Computed values

Cs3HSe2O8 (C2/c) | r2SCAN meta-GGA | 5p orbital population per Cs atom (occupied states) 6.0 | normalized first moment of the occupied Cs 5p projected density of states about the VBM -5.52 eV | 1s orbital population per H atom (occupied states) 0.4 | normalized first moment of the occupied H 1s projected density of states about the VBM -6.93 eV | 4p orbital population per Se atom (occupied states) 1.4 | normalized first moment of the occupied Se 4p projected density of states about the VBM -4.72 eV
IrHCl6 (C2/m) | r2SCAN+rVV10 | 5d orbital population per Ir atom (occupied states) 6.9 | occupied Ir 5d band center relative to the Fermi level -3.89 eV | 1s orbital population per H atom (occupied states) 0.5 | occupied H 1s band center relative to the Fermi level -6.60 eV | 3p orbital population per Cl atom (occupied states) 5.2 | occupied Cl 3p band center relative to the Fermi level -2.61 eV
post-perovskite MgGeO3 (Cmcm) | r2SCAN meta-GGA | 4s orbital population per Ge atom (occupied states) 0.6 | normalized first moment of the occupied Ge 4s projected density of states about the VBM -7.63 eV | 4p orbital population per Ge atom (occupied states) 0.9 | normalized first moment of the occupied Ge 4p projected density of states about the VBM -4.61 eV | 2p orbital population per O atom (occupied states) 5.2 | normalized first moment of the occupied O 2p projected density of states about the VBM -2.61 eV
YNi2SbO6 (R3) | r2SCAN+U | 5p orbital population per Sb atom (occupied states) 1.1 | normalized first moment of the occupied Sb 5p projected density of states about the VBM -4.86 eV | 2p orbital population per O atom (occupied states) 5.1 | normalized first moment of the occupied O 2p projected density of states about the VBM -2.73 eV
V6PdSn (Pm-3) | r2SCAN meta-GGA | 3d orbital population per V atom (occupied states) 4.0 | occupied V 3d band center relative to the Fermi level -1.52 eV | 4d orbital population per Pd atom (occupied states) 9.1 | occupied Pd 4d band center relative to the Fermi level -4.08 eV | 5s orbital population per Sn atom (occupied states) 1.3 | occupied Sn 5s band center relative to the Fermi level -8.80 eV
Ta5Ga2Al (I4/mcm) | r2SCAN meta-GGA | 5d orbital population per Ta atom (occupied states) 4.0 | occupied Ta 5d band center relative to the Fermi level -2.07 eV | 4s orbital population per Ga atom (occupied states) 1.1 | occupied Ga 4s band center relative to the Fermi level -7.22 eV | 4p orbital population per Ga atom (occupied states) 2.5 | occupied Ga 4p band center relative to the Fermi level -2.96 eV
NbIrGe (Pnma) | r2SCAN meta-GGA | 4d orbital population per Nb atom (occupied states) 4.2 | occupied Nb 4d band center relative to the Fermi level -2.78 eV | 5d orbital population per Ir atom (occupied states) 8.0 | occupied Ir 5d band center relative to the Fermi level -3.57 eV | 4s orbital population per Ge atom (occupied states) 1.3 | occupied Ge 4s band center relative to the Fermi level -10.37 eV
C16H14CaN2O4 (C2/c) | r2SCAN+rVV10 | 1s orbital population per H atom (occupied states) 0.7 | normalized first moment of the occupied H 1s projected density of states about the VBM -5.35 eV
K2YPaSe4 (P2/m) | r2SCAN+rVV10 | 3p orbital population per K atom (occupied states) 6.0 | occupied K 3p band center relative to the Fermi level -15.39 eV | 4d orbital population per Y atom (occupied states) 1.8 | 6d orbital population per Pa atom (occupied states) 2.4 | 5f orbital population per Pa atom (occupied states) 1.9 | occupied Pa 5f band center relative to the Fermi level -0.86 eV
Zn4Mn5Te3O18 (C2/c) | r2SCAN+U | 3d orbital population per Zn atom (occupied states) 9.9 | normalized first moment of the occupied Zn 3d projected density of states about the VBM -5.71 eV | 3d orbital population per Mn atom (occupied states) 5.2 | normalized first moment of the occupied Mn 3d projected density of states about the VBM -2.46 eV | 5s orbital population per Te atom (occupied states) 0.7 | normalized first moment of the occupied Te 5s projected density of states about the VBM -10.98 eV
Sc5Ni2Bi (I4/mcm) | r2SCAN meta-GGA | 6p orbital population per Bi atom (occupied states) 4.1 | occupied Bi 6p band center relative to the Fermi level -3.22 eV
Li5In4 (P-3m1) | r2SCAN meta-GGA | 5s orbital population per In atom (occupied states) 1.2 | occupied In 5s band center relative to the Fermi level -5.93 eV | 5p orbital population per In atom (occupied states) 2.6 | occupied In 5p band center relative to the Fermi level -2.56 eV
GdPd2Si2 (I4/mmm) | r2SCAN meta-GGA | 3p orbital population per Si atom (occupied states) 2.9 | occupied Si 3p band center relative to the Fermi level -3.58 eV
Rb2Pt(OH)6 (P-3) | r2SCAN+rVV10 | 1s orbital population per H atom (occupied states) 0.3 | normalized first moment of the occupied H 1s projected density of states about the VBM -6.09 eV
Mg30NiCoO32 (P4/mmm) | r2SCAN+U | 3d orbital population per Ni atom (occupied states) 8.2 | normalized first moment of the occupied Ni 3d projected density of states about the VBM -2.76 eV | 3d orbital population per Co atom (occupied states) 7.2 | normalized first moment of the occupied Co 3d projected density of states about the VBM -2.31 eV | 2p orbital population per O atom (occupied states) 5.5 | normalized first moment of the occupied O 2p projected density of states about the VBM -2.57 eV
CaSn5 (P6/mmm) | r2SCAN meta-GGA | 5s orbital population per Sn atom (occupied states) 1.6 | occupied Sn 5s band center relative to the Fermi level -6.81 eV | 5p orbital population per Sn atom (occupied states) 2.6 | occupied Sn 5p band center relative to the Fermi level -3.07 eV
Nb2GeC MAX phase | r2SCAN meta-GGA | 4d orbital population per Nb atom (occupied states) 4.1 | occupied Nb 4d band center relative to the Fermi level -3.37 eV | 4s orbital population per Ge atom (occupied states) 1.3 | occupied Ge 4s band center relative to the Fermi level -9.02 eV | 4p orbital population per Ge atom (occupied states) 2.8 | occupied Ge 4p band center relative to the Fermi level -3.20 eV
Yb3Ni13B2 (P6/mmm) | r2SCAN meta-GGA | 5d orbital population per Yb atom (occupied states) 2.3 | occupied Yb 5d band center relative to the Fermi level -3.27 eV | 4f orbital population per Yb atom (occupied states) 13.5 | occupied Yb 4f band center relative to the Fermi level -0.67 eV | 3d orbital population per Ni atom (occupied states) 8.8 | occupied Ni 3d band center relative to the Fermi level -2.05 eV
Na3CePa2Se6 (C2/m) | r2SCAN+rVV10 | 5d orbital population per Ce atom (occupied states) 1.8 | 4f orbital population per Ce atom (occupied states) 1.2 | occupied Ce 4f band center relative to the Fermi level -0.72 eV | 6d orbital population per Pa atom (occupied states) 2.4 | 5f orbital population per Pa atom (occupied states) 1.9 | occupied Pa 5f band center relative to the Fermi level -1.02 eV
MgAuAl (P-62m) | r2SCAN meta-GGA | 5d orbital population per Au atom (occupied states) 9.7 | occupied Au 5d band center relative to the Fermi level -5.81 eV | 3p orbital population per Al atom (occupied states) 2.8 | occupied Al 3p band center relative to the Fermi level -3.80 eV
Ba3CdU2S9 (P-3m1) | r2SCAN+rVV10 | 5p orbital population per Ba atom (occupied states) 6.0 | normalized first moment of the occupied Ba 5p projected density of states about the VBM -13.19 eV | 4d orbital population per Cd atom (occupied states) 10 | normalized first moment of the occupied Cd 4d projected density of states about the VBM -7.96 eV | 6d orbital population per U atom (occupied states) 2.9 | 5f orbital population per U atom (occupied states) 2.9
Ni5Pt6In (P2/m) | r2SCAN meta-GGA | 3d orbital population per Ni atom (occupied states) 8.7 | occupied Ni 3d band center relative to the Fermi level -2.12 eV | 5d orbital population per Pt atom (occupied states) 9.0 | occupied Pt 5d band center relative to the Fermi level -3.58 eV | 5s orbital population per In atom (occupied states) 1.2 | occupied In 5s band center relative to the Fermi level -7.11 eV
Ti12ZnIn3 (P4/mmm) | r2SCAN meta-GGA | 5p orbital population per In atom (occupied states) 2.9 | occupied In 5p band center relative to the Fermi level -2.45 eV
Sr2TiIrO6 (C2/m) | r2SCAN meta-GGA | 3d orbital population per Ti atom (occupied states) 2.1 | occupied Ti 3d band center relative to the Fermi level -4.78 eV | 5d orbital population per Ir atom (occupied states) 6.6 | occupied Ir 5d band center relative to the Fermi level -3.96 eV | 2p orbital population per O atom (occupied states) 5.1 | occupied O 2p band center relative to the Fermi level -4.14 eV